Simulation summary

When Ba2Ca4TiO8 (space group No. 139) is calculated with rigid-ion Morse (force field), the Voigt–Reuss–Hill shear modulus is 39.42 GPa, the polycrystalline Young's modulus (Hill) is 101.3 GPa, the elastic stiffness constant C11 is 162.7 GPa, the elastic stiffness constant C12 is 52.16 GPa, the elastic stiffness constant C13 is 30.53 GPa and the elastic stiffness constant C33 is 155.7 GPa.
We ran GFN1-xTB (tight binding) on Sn5Ge7 (space group Cm) and found that its Voigt–Reuss–Hill shear modulus is 24.20 GPa, its polycrystalline Young's modulus (Hill) is 64.82 GPa, its VRH Poisson's ratio is 0.339 and its Vickers hardness (empirical model) is 3.654 GPa.
When TiPtSi (space group No. 216) is calculated with PET-OMAD-S (machine-learned potential), the Voigt–Reuss–Hill shear modulus is 68.31 GPa, the polycrystalline Young's modulus (Hill) is 181.8 GPa, the total-energy difference E − E_Pnma is 91.04 meV atom⁻¹, the VRH Poisson's ratio is 0.331, the speed of sound (longitudinal, polycrystalline) is 5.471 km/s and the transverse wave speed cT in a polycrystalline solid is 2.750 km/s.
We ran PET-OMAD-S (machine-learned potential) on MgCdZn2Te2Se2 (space group No. 5) and found that its Voigt–Reuss–Hill shear modulus is 18.10 GPa, its polycrystalline Young's modulus (Hill) is 48.23 GPa, its largest normal-mode wavenumber at the simulation cell's Brillouin-zone center is 287.9 1/cm, its ΔE_mix vs. I-42m MgCdZn2Te4 and I-42m MgCdZn2Se4 is 9.936 meV atom⁻¹, its VRH Poisson's ratio is 0.332 and its speed of sound (longitudinal, polycrystalline) is 3.748 km/s.